When ZrO₂ (zirconium oxide) (Pnma, #62) is calculated with HSE06 hybrid DFT, the unit cell volume is 173.0 Å³, the number of atoms in the cell is 12 and the volume per atom is 14.41 Å³.

We ran DFT-LDA on monoclinic KO₃Cl and found that its unit cell volume (10 atoms) is 155.7 Å³.

We ran r2SCAN meta-GGA on ordered HgSi₀.₂₅Ge₀.₇₅ (Pmm2, #25) and found that its unit cell volume is 216.2 Å³, its number of atoms in the cell is 8 and its volume per atom is 27.03 Å³.

When Ti₂Fe₃P₂ (R3m, #160) is calculated with PBEsol+U, the unit cell volume (hexagonal axes, Z = 3) is 241.4 Å³ and the volume per atom is 11.50 Å³.

When ordered Hg₀.₂Zn₀.₈Te (I4̄, #82) is calculated with PET-OMAD-S (machine-learned potential), the unit cell volume (20 atoms) is 583.7 Å³.

We ran r2SCAN meta-GGA on FePd (iron palladium) (P2/m, #10) and found that its unit cell volume (12 atoms) is 164.9 Å³ and its volume per atom is 13.74 Å³.

When AuCu2SiS4 (I-42m) is calculated with DFT-LDA, the unit cell volume (16 atoms) is 282.9 Å³.

When cubic SrZrO3 (Pm-3m) is calculated with SevenNet-l3i5 (machine-learned potential), the unit cell volume is 73.95 Å³ and the number of formula units Z is 1.